First-principles data

ZrGe2–3C-SiC(001) interface by r²SCAN with HSE06 band edges (remark: this method failed its lab check) → n-type barrier height 0.34 eV, p-type barrier height 1.88 eV
Ag(001)/SiO2(0001) (quartz type) by r²SCAN+rVV10 with HSE06 band edges → n-type barrier height 1.83 eV; vs experiment: Ag on SiO2 (amorphous): Schottky barrier for electrons 4.15 eV (film, photoresponse)
I4_1/amd Sn(101)/P2_1/c Ag2SiS3(10-1) contact by r²SCAN+rVV10 with HSE06 band edges (remark: this method failed a lab check: a barrier's change between two metals on one substrate) → n-type barrier height 0.418 eV, p-type barrier height 2.09 eV
Pmmn Cu3Sn(100) on Fm-3m Mg2Sn(111) by r²SCAN+rVV10 with HSE06 band edges (remark: this method failed a lab check: a barrier's change between two metals on one substrate) → n-type barrier height -0.07 eV, p-type barrier height 0.11 eV
Fd-3m ScNi2(100)/4H SiC(10-10) contact by r²SCAN+rVV10 with HSE06 band edges (remark: this method failed a lab check: a barrier's change between two metals on one substrate) → n-type barrier height 1.36 eV, p-type barrier height 1.78 eV
1L-α-In2Se3 (tetrahedral In down)/W(110) by r²SCAN+rVV10 with HSE06 band edges (remark: the sheet didn't stay whole; this method failed a lab check: a barrier's change between two contacts, against spectra) → n-type barrier height 0.502 eV, p-type barrier height 1.036 eV
PdGa5 on AlGaAs2(001) by r²SCAN with HSE06 band edges (remark: this method failed its lab check) → n-type barrier height 0.92 eV, p-type barrier height 0.82 eV
Fm-3m Fe3Si(100)/P4/nmm ThOTe(001) contact by r²SCAN+rVV10 with HSE06 band edges (remark: this method failed a lab check: a barrier's change between two metals on one substrate) → n-type barrier height -0.11 eV, p-type barrier height 0.65 eV
PtSi on AlGaAs2(110) by r²SCAN with HSE06 band edges (remark: this method failed a lab check: a barrier's change between two contacts on one III–V crystal; this method failed a lab check: a barrier's change between two nitrides or other such compounds on Si or Ge) → n-type barrier height 0.98 eV, p-type barrier height 0.76 eV
Cu(001)/In2O3(11−20) (corundum type) by r²SCAN+rVV10 with HSE06 band edges → n-type barrier height -0.47 eV
ZrGe2–CdSe(0001) interface by r²SCAN with HSE06 band edges (remark: this method failed a lab check: a barrier's change between two contacts on one III–V crystal; this method failed a lab check: a barrier's change between two nitrides or other such compounds on Si or Ge) → n-type barrier height -0.624 eV, p-type barrier height 2.04 eV
Ga0.6Be0.4O0.79N0.34 on a GaN substrate by r²SCAN with hybrid band edges (remark: a learned potential made the glass; this method failed a lab check: barrier for electrons) → conduction-band edge of the insulator above that of the semiconductor 0.901 eV
Zn(0001)/zircon-structured ZrSiO4(101) by r²SCAN+rVV10 with HSE06 band edges → n-type barrier height 2.61 eV
Pt(001)/rutile-structured SnO2(100) by r²SCAN+rVV10 with HSE06 band edges → n-type barrier height 0.0640 eV
I-4 Ni3P(100)/C2/c Li3TaO4(001) contact by r²SCAN+rVV10 with HSE06 band edges (remark: this method failed a lab check: a barrier's change between two metals on one substrate) → n-type barrier height 2.38 eV, p-type barrier height 3.78 eV
IrSi–In2AsP(001) interface by r²SCAN with HSE06 band edges (remark: this method failed a lab check: a barrier's change between two contacts on one III–V crystal; this method failed a lab check: a barrier's change between two nitrides or other such compounds on Si or Ge) → n-type barrier height 0.05 eV, p-type barrier height 0.70 eV
MgIr2 on AlGaN2(0001) by r²SCAN with HSE06 band edges (remark: this method failed its lab check) → n-type barrier height 2.05 eV, p-type barrier height 2.14 eV
MnSb–H-terminated diamond(111) interface by r²SCAN with HSE06 band edges (remark: this method failed its lab check) → n-type barrier height 4.82 eV, p-type barrier height 0.48 eV
Be0.8Al0.2O1.1 on a GaN substrate by r²SCAN with hybrid band edges (remark: a learned potential made the glass; this method failed a lab check: barrier for electrons) → conduction-band edge of the insulator above that of the semiconductor 3.024 eV
Fm-3m ThP(100)/P-4m2 AlInAs2(001) [zincblende (100)] contact by r²SCAN+rVV10 with HSE06 band edges (remark: this method failed a lab check: a barrier's change between two metals on one substrate) → n-type barrier height 0.50 eV, p-type barrier height 0.90 eV
P-6m2 NbN(10-10)/C2/m Ga2O3(100) contact by r²SCAN+rVV10 with HSE06 band edges (remark: this method failed a lab check: a barrier's change between two metals on one substrate) → n-type barrier height 0.976 eV, p-type barrier height 3.19 eV
P6_3/mmc Nb2GaC(0001)/Fm-3m GeTe(111) contact by r²SCAN+rVV10 with HSE06 band edges (remark: this method failed a lab check: a barrier's change between two metals on one substrate) → n-type barrier height -0.0186 eV, p-type barrier height 0.300 eV
oxygen interstitial at the Sc3Si5(11-20)/Si(001) interface, sheet concentration of 1.12×10¹⁴ atoms/cm² by r²SCAN (remark: another sort of site lies lower; an idealized interface; this method failed its lab check) → Schottky barrier height for electrons, φBn 0.05 eV, barrier height for hole injection from the contact 0.72 eV
I4/mcm CuAl2(110) on R-3c Ga2O3(0001) by r²SCAN+rVV10 with HSE06 band edges (remark: this method failed a lab check: a barrier's change between two metals on one substrate) → n-type barrier height -0.03 eV, p-type barrier height 4.67 eV
MoNi4–CdS(10-10) interface by r²SCAN with HSE06 band edges (remark: this method failed its lab check) → n-type barrier height 0.31 eV, p-type barrier height 1.86 eV
PtTe–AlGaN2(0001) interface by r²SCAN with HSE06 band edges (remark: this method failed its lab check) → n-type barrier height 1.18 eV, p-type barrier height 3.01 eV
P6_3/mmc Zr3Al3C5(0001)/P-4m2 AlInAs2(112) [zincblende (110)] contact by r²SCAN+rVV10 with HSE06 band edges (remark: this method failed a lab check: a barrier's change between two metals on one substrate) → n-type barrier height 0.99 eV, p-type barrier height 0.41 eV
Lu–In2AsP(001) interface by r²SCAN with HSE06 band edges (remark: this method failed a lab check: a barrier's change between two contacts on one III–V crystal; this method failed a lab check: a barrier's change between two nitrides or other such compounds on Si or Ge) → n-type barrier height -0.272 eV, p-type barrier height 1.02 eV
Pd(111)/scheelite-structured BaWO4(101) by r²SCAN+rVV10 with HSE06 band edges → n-type barrier height 3.10 eV
ZrO2 on a Ga2AsP substrate by r²SCAN with hybrid band edges (remark: a learned potential made the glass; this method failed its lab check) → conduction-band edge of the insulator above that of the semiconductor 1.178 eV, valence-band edge of the semiconductor above that of the insulator 2.454 eV
Hf0.1Zr0.9O2 on a SiGe substrate by r²SCAN with hybrid band edges (remark: a learned potential made the glass; this method failed its lab check) → conduction-band edge of the insulator above that of the semiconductor 1.624 eV, valence-band edge of the semiconductor above that of the insulator 3.071 eV
Pm-3m HfIr3(111)/P6_3/mmc MoS2(0001) contact by r²SCAN+rVV10 with HSE06 band edges (remark: this method failed a lab check: a barrier's change between two metals on one substrate) → n-type barrier height 0.49 eV, p-type barrier height 0.96 eV